Calculated properties

Calculations on FeCd2SeTe2 (space group C2/m) with HSE06 yield a maximum atom-resolved spin moment of 3.333 μB.
With PBEsol, we obtain for Fe3PbGe2 (space group P-6m2) a magnetic moment per atom of 0.76 μB/atom.